DFT results

According to r2SCAN, a tetragonal YAg2(110) slab (#139) (YAg2 termination above YAg2) has a work function of 3.64 eV.

According to HSE06, a monoclinic Pt2Ni5Ga2(110) slab (#12) (6.8 Å slab) has a work function of 4.77 eV.

At the rev-vdW-DF2 level, a tetragonal Ti3Pd4(001) slab (#139) (10.2 Å slab) shows a work function of 3.18 eV.

According to r2SCAN+rVV10, the (010) surface of SrPdSb2 (Cmcm) (ending in Sb over Sr) has a work function of 4.40 eV.

At the r2SCAN level, a tetragonal Ti2CrPt(101) slab (#123) (half a plane of Cr termination above Ti) shows a work function of 3.77 eV.

According to AM05, a tetragonal ZrTa2Nb3(110) slab (#123) (9.3 Å slab) has a work function of 3.92 eV.

At the r2SCAN level, a tetragonal Y2Pd2In(110) slab (#127) (half a plane of Y termination above Pd) shows a work function of 3.51 eV.

According to LDA, the (11-20) surface of Sc2Pd3Sn2 (R3m) (11.3 Å film) has a work function of 3.90 eV.

At the r2SCAN level, a hexagonal HoCd2(0001) slab (#191) (half a plane of Ho termination above 2 Cd) shows a work function of 2.87 eV.

According to r2SCAN, the (111) surface of GdCo2 (Fd-3m) has a work function of 2.56 eV.

At the MVS level, a monoclinic ZrTa8Nb2(001) slab (#12) (21.4 Å slab) shows a work function of 3.74 eV.

At the r2SCAN level, the (113) surface of Mo3Cr2MnB4 (Amm2) (ending in MoB over B) shows a work function of 4.50 eV.

At the HSE06 level, a cubic TaRuCoZn(110) slab (#216) (8.5 Å slab) shows a work function of 4.49 eV.

According to r2SCAN, the (11-20) surface of Zr6MnTe2 (P-62m) (ending in 2 Zr over MnTe2) has a work function of 3.11 eV.

According to r2SCAN, a cubic Cu2HfIn(110) slab (#225) (Cu2HfIn termination above Cu2HfIn) has a work function of 4.62 eV.

At the r2SCAN level, the (331) surface of ScVRu2 (Fm-3m) shows a work function of 3.82 eV.

According to r2SCAN, a hexagonal Ta4Zn3(10-11) slab (#191) (2 Zn termination above Ta) has a work function of 4.23 eV.

According to LDA, a cubic V2MoCr(110) slab (#225) (10.5 Å slab) has a work function of 4.90 eV.

According to PBEsol, the (110) surface of Au3Hg (Pm-3m) has a work function of 4.85 eV.

At the r2SCAN level, the (001) surface of Y3Hf2N4 (C2/m) shows a work function of 3.77 eV.

At the r2SCAN level, an orthorhombic MoNi3(100) slab (#59) (MoNi3 termination above MoNi3) shows a work function of 5.07 eV.

According to r2SCAN, a tetragonal TbCu4Al8(110) slab (#139) (2 Al termination above 2 Al and 2 Cu) has a work function of 4.43 eV.

At the r2SCAN level, a tetragonal ZrNi2Al5(100) slab (#139) (6.0 Å slab) (remark: doubtful: the k-mesh, or the interpolation on it, may be too coarse) shows a work function of 4.45 eV.

According to MVS, a tetragonal Hf4Pd(110) slab (#139) (9.0 Å slab) has a work function of 3.85 eV.